Calculations on ordered MnAs0.5P0.5 (space group #187) with DFT-r2SCAN (remark: metallic, and in good metals electrons carry most of the heat) yield a bulk/shear modulus ratio of 1.36, a longitudinal sound velocity vL of 5.05 km s⁻¹, a shear-wave speed cs of 3.07 km s⁻¹, a mean sound speed of 3.39 km s⁻¹, a Debye temperature (ΘD) of 404 K and a κL,min of 1.0 W/m·K. Calculations on P63/mmc Zr(0001) on F-43m ZnSe(110) with r2SCAN+rVV10 (remark: this method failed a lab check: work of separation) yield a work per unit area to separate the interface into two free surfaces of 2.29 J/m2. With r2SCAN+rVV10 shifted to the HSE06 gap, we obtain for SrSnOSe (space group Pnma) a RI at 589 nm (along a) of 2.76, a nb(589 nm) of 3.07 and a c-axis refractive index at 589 nm of 2.77. With DFT-HSE06, we obtain for a potassium monovacancy (V_K) in KF·2H2O (space group #26) (remark: further charges may be stable) a transition level ε(-1/0) measured from the VBM of 1.20 eV and a transition level ε(-1/0) measured down from the CBM of 6.07 eV. Calculations on a promethium substitutional on cadmium (Pm_Cd) in Rb2Cd(SeO3)2 (space group #166) with r2SCAN with HSE06 band edges yield a non-4f unpaired-electron count for net charge +1 of 0.00, a non-4f unpaired-electron count for net charge 0 of 1 and a non-4f unpaired-electron count for net charge -1 of 0.00. With PET-OMat-S (machine-learned potential), we obtain for Pd4S (space group P-421c) (+3.6% uniaxial strain along [100]) (remark: without LO-TO splitting) a highest optical phonon frequency at Γ of 299 cm⁻¹. With DFT-r2SCAN, we obtain for BaAlSn (space group #187) an Al–Sn nearest-neighbor distance of 2.68 Å and a Ba–Al nearest-neighbor distance of 3.74 Å. Calculations on C8H5NO2 (space group #2) with r2SCAN+rVV10 yield a C 2p electron count per atom (filled states) of 2.6, an occupied C 2p band center relative to the valence band maximum of -5.13 eV, a H 1s electron count per atom (filled states) of 0.6, an occupied H 1s band center relative to the valence band maximum of -5.74 eV, an O 2p electron count per atom (filled states) of 4.6 and an occupied O 2p band center relative to the valence band maximum of -4.03 eV. Calculations on GdAuO3 (space group #57) with DFT-r2SCAN yield a net spin moment of 0.00 μB per atom. With DFT-r2SCAN, we obtain for Mo2Ga2Al7 (space group C2/m) an ε2 at 3 eV excluding the intraband (Drude) term of 21 and an ε2 at 5 eV excluding the intraband (Drude) term of 18. With DFT-r2SCAN, we obtain for La2Cu4AuGa3 (space group P-4m2) a lightness (L*) of 80, an a* of 7, a b* of 5 and a C* (CIELAB color) of 9. With AM05, we obtain for ordered Hf0.5Ti2.5WZn2 (space group #139) a calculated band gap of 0.00 eV. Calculations on AlSb (space group #216) with DFT-r2SCAN yield a Voigt–Reuss–Hill shear modulus of 32.36 GPa, an isotropic Young's modulus in the Voigt–Reuss–Hill (VRH) scheme of 81.38 GPa, a c11 of 86.16 GPa, a c12 of 40.80 GPa and a c44 of 41.06 GPa. Experimentally, AlSb (F-43m) has a shear modulus of 31.1 GPa (zincblende, isotropic polycrystal average), a Young's modulus of 83 GPa (polycrystal, 298 K), a C11 of 89.39 GPa (sphalerite, 300 K, ultrasonic wave propagation), a C12 of 43.4 GPa (single crystal, 300 K) and a C44 of 41.55 GPa (sphalerite, 300 K, ultrasonic wave propagation). With DFT-r2SCAN, we obtain for BaCo2Ga3 (space group Cmcm) a density of states at the Fermi level of 0.51 per eV per atom. Calculations on RhPd2Ag (space group R-3m) with DFT-r2SCAN yield a principal component of the electric field gradient at the silver site of -1.48 ×10²¹ V/m² and a ηQ(Ag) of 0.00. With r2SCAN + SOC, we obtain for V2CoIrSi2 (space group #6) an electronic band gap at the r2SCAN+SOC level of 0.44 eV. Calculations on SmHO2 (space group P21/m) with DFT-PBEsol yield a Voigt–Reuss–Hill shear modulus of 45.67 GPa, an isotropic Young's modulus in the Voigt–Reuss–Hill (VRH) scheme of 118.8 GPa, a largest single-site spin moment (m_max) of 4.947 μB, a polycrystalline Poisson's ratio ν (Hill average) of 0.301, a polycrystalline longitudinal elastic wave velocity vl of 4.941 km s⁻¹ and a shear sound speed (polycrystalline) of 2.638 km s⁻¹. Calculations on Ag2BeSnSe4 (space group #82) with r2SCAN+rVV10 (remark: without LO-TO splitting) yield a highest optical phonon frequency at Γ of 468 cm⁻¹. Calculations on CaV4O4(PO4)4 (space group #2) with r2SCAN+U yield an average Bader volume of Ca of 12.1 Å3, an average Bader volume of V of 6.6 Å3, an average Bader volume of P of 2.7 Å3 and an average Bader volume of O of 14.4 Å3. With DFT-PBEsol, we obtain for CrV2CN2 (space group #69) a N(E) within ~0.4 eV of EF of 0.744 states/eV per atom and a largest single-site spin moment (m_max) of 1.187 μB. With DFT-r2SCAN, we obtain for La4Ni3Sn8 (space group #25) a mean atomic volume of 24.9 Å^3/atom. Calculations on CaSnO3 (space group #62) with PBE+D3 yield a c33 of 239 GPa, a c44 of 71.4 GPa and a c66 of 89.5 GPa. With PET-MAD-S 1.6 (machine-learned potential), we obtain for ZnSc2GeN4 (space group Pm) a minimum optical phonon frequency ω_min at the Γ point (imaginary modes negative) of 120.1 cm⁻¹. Calculations on Ra2Cu2VF12 (space group #2) with r2SCAN+U yield a mean atomic volume of 14.1 Å^3/atom. Calculations on LaFePdSb2 (space group #11) with DFT-r2SCAN yield a magnitude of the Fe spin magnetic moment with spin-orbit coupling of 2.46 μB. Calculations on Li3Sr2C6O6N6F (space group #176) with DFT-r2SCAN yield a principal component of the electric field gradient at the lithium site of 0.091 ×10²¹ V/m², a ηQ(Li) of 0.47, a size of the Li NMR quadrupolar coupling CQ of 0.088 MHz, a highest NQR transition frequency for Li of 0.046 MHz, a principal component of the electric field gradient at the strontium site of -3.64 ×10²¹ V/m² and a ηQ(Sr) of 0.00. Calculations on electrons in half-Heusler ZrPdSn with r2SCAN + SOC (remark: The undoped crystal's own electrons and holes change the coefficient by 10 μV/K or more up to 10¹⁸ per cm³ at 600 K and up to 10¹⁹ at 900 K, and the second set's often at heavier doping and lower temperature too. Those values hang on the gap, and on giving electrons and holes the same relaxation time. HSE06 gives these bands a gap of 0.63 eV) yield a Seebeck coefficient α for a doping density of 1e+18/cm³ at 300 K of -549 μV K⁻¹, a Seebeck coefficient α for a doping density of 1e+19/cm³ at 300 K of -352 μV K⁻¹, a Seebeck coefficient α for a doping density of 1e+20/cm³ at 300 K of -166 μV K⁻¹ and a Seebeck coefficient α for a doping density of 1e+21/cm³ at 300 K of -46 μV K⁻¹. Calculations on CoMn(PO4)2 (space group #11) (T = 600 K) with r2SCAN+U yield an ω at 50% κph accumulation (100 nm grains) of 81 cm⁻¹ and an ω at 90% κph accumulation (100 nm grains) of 245 cm⁻¹. With PET-MAD-S 1.6 (machine-learned potential), we obtain for Ca2Pt2Sn (space group #71) a Voigt–Reuss–Hill shear modulus of 36.23 GPa, an isotropic Young's modulus in the Voigt–Reuss–Hill (VRH) scheme of 93.99 GPa, a polycrystalline Poisson's ratio ν (Hill average) of 0.297, a polycrystalline longitudinal elastic wave velocity vl of 3.816 km s⁻¹, a shear sound speed (polycrystalline) of 2.051 km s⁻¹ and a Debye temperature from elastic constants of 240.7 K. Calculations on YbNbO4 (space group #141) with mBJ yield an electron band mass of 1.32 m_0. With r2SCAN+rVV10, we obtain for Ba2LaYS4 (space group P2/m) an average Bader volume of Ba of 27.3 Å3, an average Bader volume of La of 22.3 Å3, an average Bader volume of Y of 15.9 Å3 and an average Bader volume of S of 30.8 Å3. With r2SCAN and r2SCAN+rVV10, we obtain for TlAgI2 (space group #140) a highest polar LO phonon frequency of 122 cm⁻¹.